When a holmium substitutional on bismuth (HoBi) in Rb₃Ac₂BiS₆ [#12] (optimal growth conditions for forming the defect) is calculated with r²SCAN+rVV10 with HSE06 band edges, the formation energy with Fermi level at valence band top (charge 0) is 0.25 eV, the formation energy with Fermi level at valence band top (charge -1) is 4.07 eV and the formation energy with Fermi level at valence band top (charge -2) is 8.12 eV.

When electrons in Lu2Hf2O7 [C2/m] is calculated with HSE06 + spin-orbit coupling, the highest power factor over relaxation time (300 K) is 2.8 ×10¹⁰ W/(m K² s), the highest power factor over relaxation time (600 K) is 7.9 ×10¹⁰ W/(m K² s) and the highest power factor over relaxation time (900 K) is 14 ×10¹⁰ W/(m K² s).

When Pt₅AgAs [#123] is calculated with r²SCAN, the field gradient Vzz (Ag) is 1.06 ×10²¹ V/m², the field gradient's asymmetry (Ag) is 0.00, the field gradient Vzz (As) is 1.74 ×10²¹ V/m², the field gradient's asymmetry (As) is 0.00, the quadrupole coupling size (As) is 13.1 MHz and the highest NQR line (As) is 6.55 MHz.

When K₃Gd(C₂O₄)₃·3H₂O [#2] is calculated with r²SCAN+rVV10 shifted to the HSE06 gap, the refractive index at 589 nm (at 36° from c) is 1.54, the refractive index at 589 nm (at 42° from a) is 1.59 and the refractive index at 589 nm (at 32° from b) is 1.68.